[DFT-r2SCAN] Ca3PtAl3Sn2 in #189: volume of the unit cell (9 atoms) = 202.5 Å³